Simulation summary

| crystal | symmetry | functional | remark | volumetric elastic modulus [GPa] |
|---|---|---|---|---|
| monoclinic K3Pr(PO4)2 | P21/m, #11 | DFT (r2SCAN) | - | 56 |
| rock-salt PrN | Fm-3m | DFT (r2SCAN) | In frozen waves, with the same functional and other k-points, the mode nearest to the one at 154i cm⁻¹ lies at 142i, so that frequency is doubtful | 142 |